Compound; Symmetry; Method; Result
NaBiC2O6; Pmc21; r2SCAN shifted to the HSE06 gap + SOC; "index of refraction along a at a wavelength of 589 nm 2.01; refractive index nb at 589 nm 1.97; refractive index for 589 nm light polarised parallel to the c-axis 1.81"
MnBi3O6; Cmc21; r2SCAN+U shifted to the HSE06 gap; "index of refraction along a at a wavelength of 589 nm 2.61; refractive index nb at 589 nm 2.81; refractive index for 589 nm light polarised parallel to the c-axis 2.78"
MgNaCsO2; C2/c; r2SCAN shifted to the HSE06 gap; "refractive index nb at 589 nm 1.77; refractive index at 17° from [001] at a wavelength of 589 nm 1.78; 589 nm refractive index along an indicatrix axis inclined at 12° to a 1.80"
PtMnTeO6; P-31c; r2SCAN+U shifted to the HSE06 gap; "ordinary refractive index at 589 nm 2.42; refractive index for 589 nm light polarised parallel to the c-axis 2.17"
C15H8Br2N2; P-1; r2SCAN+rVV10 shifted to the HSE06 gap; "589 nm refractive index along an indicatrix axis inclined at 50° to a 1.76; refractive index at 589 nm in a direction 35° from the b axis 1.91; refractive index at 26° from [001] at a wavelength of 589 nm 2.11"
W2BiNaO8; I-4; r2SCAN shifted to the HSE06 gap + SOC; "ordinary refractive index at 589 nm 2.28; refractive index for 589 nm light polarised parallel to the c-axis 2.19"
Lu2CaO4; Pnma; r2SCAN shifted to the HSE06 gap; "index of refraction along a at a wavelength of 589 nm 1.95; refractive index nb at 589 nm 1.99; refractive index for 589 nm light polarised parallel to the c-axis 1.97"
Rb2Th(SH)2S2; C2/m; r2SCAN+rVV10 shifted to the HSE06 gap; "n(589 nm) nearly ⊥ bc 2.00; refractive index at 7° from [001] at a wavelength of 589 nm 2.05; refractive index nb at 589 nm 2.17"